Computed values

[HSE06] C10H16MgO14 (P2/m, monoclinic): theoretical E_gap = 4.04 eV
[HSE06] BaCr2O4 (Pmmn, orthorhombic): theoretical E_gap = 3.78 eV
[HSE06] HfRh (Pmma, orthorhombic): theoretical E_gap = 0.00 eV [expt.: HfRh (phase not stated): band gap = 0 eV (a metal, no gap)]
[HSE06] LaSi (P21/m, monoclinic): theoretical E_gap = 0.00 eV [expt.: LaSi (Pnma): band gap = 0 eV (metallic, no gap)]
[HSE06] C13H10N2O4 (P-1, triclinic): theoretical E_gap = 3.19 eV
[HSE06] CrFO4Y (C2/m, monoclinic): theoretical E_gap = 3.78 eV
[HISS] Co3Hf2Re (P63/mmc, hexagonal): theoretical E_gap = 0.00 eV
[HSE06] Cd2Cs5KN2O10 (P-1, triclinic): theoretical E_gap = 2.40 eV
[HSE06] Al4GaNP4 (P1, triclinic): theoretical E_gap = 2.26 eV
[TASK] Pb3Ge5Se2Te6 (Cm): theoretical E_gap = 0.63 eV
[HSE06] HfWTi2Si4 (Pmm2), at 9 GPa: theoretical E_gap = 0.00 eV
[r2SCAN+rVV10] CsPb2Sb2Tl (P-3m1, trigonal): theoretical E_gap = 0.00 eV